Simulation summary

| compound | symmetry | method | result |
|---|---|---|---|
| Nb2Sn2S7Se | P3m1 | r²SCAN+rVV10 | cell volume 259.7 Å³; number of atoms in the cell 12 |
| PbSe4Tm2 | No. 62 | r²SCAN+rVV10 | cell volume 743.4 Å³; number of formula units Z 4 |
| ilmenite cadmium metastannate | No. 148 | r²SCAN | cell volume (hexagonal axes) 390.3 Å³; number of atoms in the cell 30 |
| strontium thioaluminate (SrAl2S4) | No. 87 | r²SCAN | cell volume 345.4 Å³; number of formula units Z 2 |
| CuPt2 | No. 139 | EAM (force field) | cell volume (Z = 2) 81.45 Å³ |
| Cu2NiSn | No. 216 | WC | cell volume 214.2 Å³; number of atoms in the cell 16 |
| HfO6PbRu2 | No. 123 | LDA | cell volume 113.2 Å³; number of atoms in the cell 10; volume per atom 11.32 Å³ |
| Bi2Ge2Se2Te3 | No. 8 | MACE-MPA-0 (machine-learned potential) | cell volume (Z = 2) 570.7 Å³ |